formula  space group  case  functional  remark  result  experiment
AgGa$_{3}$Pd$_{4}$Sr$_{2}$  P$\bar{4}$m2, No. 115  -  r2SCAN meta-GGA  -  ε$_{2}$^inter(3 eV) 6.9; ε$_{2}$^inter(5 eV) 4.1  -
La$_{3}$Sb$_{2}$Te  P$\bar{3}$m1, No. 164  -  r2SCAN+rVV10  -  ratio of absorption cross-section to particle volume for a small sphere suspended in water at wavelengths of 400 to 700 nm 11 μm²/μm³; ratio of absorption cross-section to particle volume for a small sphere suspended in water at wavelengths of 700 to 1350 nm 6.2 μm²/μm³  -
C$_{5}$H$_{6}$ClN$_{3}$O$_{3}$  P2$_{1}$/c, No. 14  -  HSE06 hybrid DFT  -  calculated lowest direct bandgap 3.76 eV; calculated E$_{g}$ (with SOC) 3.69 eV  -
Ag$_{2}$Pt$_{3}$  R$\bar{3}$m, No. 166  -  r2SCAN meta-GGA  -  C11 341 GPa; C12 150 GPa; C13 132 GPa; C33 271 GPa; C44 32.5 GPa; C14 -12.8 GPa  -
Na3ScCr2O6  C2/m  -  r2SCAN+U  -  enthalpy of formation -2.6 eV/atom  -
Cs4PbO4  P21/c  (101) surface, ending in 2 O over O, from the bulk band edges  HSE06 hybrid DFT  -  surface ionization potential (IP) 4.4 eV  -
8H hexagonal perovskite Ba$_{2}$CrO$_{6}$Ta  -  -  r2SCAN+U  -  d$_{NN}$(Ta–O) 1.95 Å; d$_{NN}$(Cr–O) 1.96 Å; d$_{NN}$(Ba–O) 2.74 Å  -
ordered Hf$_{0.5}$Zr$_{0.5}$O$_{2}$  P2$_{1}$, No. 4  Mg substitutional on Zr  r2SCAN with HSE06 band edges  further charges may be stable  0–0 transition energy for electron capture starting from charge state 0 4.34 eV; relaxation energy E$_{rel}$ (electron capture, initial charge 0) 3.78 eV; mean phonon energy E$_{ph}$ for capture of an electron by the 0 charge state 61 meV; lower limit of the Huang-Rhys parameter for electron capture at q = 0 62.1; classical NMP barrier (e⁻ capture, initial charge state 0) 0.02 eV  -
amorphous Ta$_{2}$O$_{5}$  -  Co substitutional on Ta  HSE06 hybrid DFT  this method failed its lab check; a learned potential made the glass  standard deviation of the (0/-1) trap level above E$_{V}$ among sites 0.56 eV; standard deviation of the (-1/-2) trap level above E$_{V}$ among sites 0.18 eV; standard deviation of the (-2/-3) trap level above E$_{V}$ among sites 0.20 eV; standard deviation of the (0/-2) trap level above E$_{V}$ among sites 0.31 eV  -
InSc$_{7}$  Fm$\bar{3}$m, No. 225  -  r2SCAN meta-GGA  -  C11 81.6 GPa; C12 46.1 GPa; C44 52.8 GPa  -
N$_{2}$NbTiZr$_{2}$  Amm2, No. 38  -  LAK  doubtful: it includes the strain energy of another functional's geometry  enthalpy of formation -1.2 eV/atom  -
LaErS3  P21/m  -  r2SCAN meta-GGA  -  C44 46.5 GPa; C55 30.8 GPa; C66 37.6 GPa; C15 -5.1 GPa; C25 -4.1 GPa; C35 1.0 GPa  -
C$_{20}$H$_{10}$BF$_{2}$N$_{3}$S$_{4}$  P$\bar{1}$, No. 2  N vacancy, Wyckoff position 2i (0.26, 0.86, 0.28)  r2SCAN+rVV10 with HSE06 band edges  -  (0/−1) CTL above the VBM 1.09 eV; (0/−1) CTL below the CBM 1.30 eV  -
AgBS2  I-42d  (102) surface, ending in S over Ag2B2S2, from the bulk band edges  HSE06 hybrid DFT  -  surface electron affinity χ 3.2 eV  -
AsCuO$_{3}$  Pmma, No. 51  -  HSE06 hybrid DFT  -  calculated lowest direct bandgap 1.10 eV  -
Br$_{5}$K$_{4}$Tl  Immm, No. 71  -  r2SCAN+rVV10  -  E above hull 6 meV per atom; cohesive energy E$_{c}$ 3.11 eV/atom; density ρ 3.59 g/cm³; ΔH$_{f}$ (incl. SOC) -1.749 eV/atom  -
IrZn2Ge  P63/mmc  -  DFT (PBEsol)  -  enthalpy of formation -0.2 eV/atom  -
ZrF4  P21/c  holes  r2SCAN + SOC  The holes are so heavy that they may hop rather than move in bands, which the calculation assumes  absolute Seebeck coefficient S(T = 900 K) at doping level N = 1e+18 cm⁻³ 917 μV K⁻¹; absolute Seebeck coefficient S(T = 900 K) at doping level N = 1e+19 cm⁻³ 719 μV K⁻¹; absolute Seebeck coefficient S(T = 900 K) at doping level N = 1e+20 cm⁻³ 521 μV K⁻¹; absolute Seebeck coefficient S(T = 900 K) at doping level N = 1e+21 cm⁻³ 322 μV K⁻¹  -
CaGe$_{3}$LiSr  Fmmm, No. 69  -  the RPA on formation and cohesion (on r2SCAN's orbitals)  -  E$_{f}$ (RPA) -0.56 eV/atom; cohesive energy in the random-phase approximation 3.25 eV/atom  -
O$_{6}$Sc$_{3}$Y  Ia$\bar{3}$, No. 206  Sc self-interstitial, in the growth regime where the defect forms most readily  r2SCAN with HSE06 band edges  further charges may be stable  formation energy at the VBM for charge state +3 -10.14 eV; formation energy at the VBM for charge state +2 -6.06 eV; formation energy at the VBM for charge state -1 8.38 eV  -
Ca4GeP4  P42/nmc  -  r2SCAN meta-GGA  -  Ge quadrupolar coupling constant C$_{Q}$ (absolute value) 0.462 MHz; max. NQR freq. (Ge) 0.077 MHz; V$_{zz}$ at the P nucleus 8.80 ×10²¹ V/m²; asymmetry parameter of the electric field gradient at P 0.37  -
Heusler LuCu2In  Fm-3m  -  r2SCAN meta-GGA  -  d$_{NN}$(Cu–In) 2.81 Å; d$_{NN}$(Lu–Cu) 2.81 Å  -
BrRe$_{3}$Se$_{4}$  P2$_{1}$/c, No. 14  -  r2SCAN shifted to the HSE06 gap  -  n(589 nm, E ⊥ ab) 3.24; refractive index along the b axis at 589 nm 3.25; index of refraction along a at a wavelength of 589 nm 3.55  -
B2 AlPd  -  -  BEEF-vdW  -  enthalpy of formation -0.8 eV/atom  AlPd (phase not stated): formation enthalpy -39 kcal/mol (298 K)
Ba3P4  Fdd2  -  r2SCAN+rVV10 and r2SCAN  -  mean energy of the longitudinal polar phonons 23 meV  -
InNaO$_{8}$Se$_{2}$  C2/m, No. 12  -  HSE06 hybrid DFT  -  calculated electronic band gap 4.5 eV  -
NbRuGe  P-6m2  -  PET-OMAD-S (machine-learned potential)  -  min. optical phonon freq. at Γ (imag. as negative) 84.82 cm-1  -
Fm$\bar{3}$m cobalt(111) covered by P4/mmm TiAlN$_{2}$(001) [rock salt (100)]  -  -  r2SCAN+rVV10  -  ideal work of separation (W$_{sep}$) 3.17 J/m2; shortest film–substrate distance 2.08 Å; work function difference (TiAlN$_{2}$ minus Co) -3.45 eV  -
B$_{2}$CaGeO$_{6}$  R$\bar{3}$, No. 148  -  derived from HSE06, and from the study of self-trapping (r2SCAN, with the carrier's self-interaction removed), with any spin-orbit correction  -  calculated energy gap, corrected for any spin-orbit coupling, minus the depth of the self-trapped hole (STH) state measured from the VBM 4.48 eV  -
Ti5S2  C2/c  -  r2SCAN meta-GGA  -  R(450 nm) 52 %; R(550 nm) 56 %; R(633 nm) 56 %; R(650 nm) 56 %  -
P  -  sheet  HSE06 hybrid DFT  -  ionization potential (IP) 5.5 eV  -
Cs2MgZnAs2  Ibam  -  r2SCAN+rVV10  -  enthalpy of formation -0.7 eV/atom  -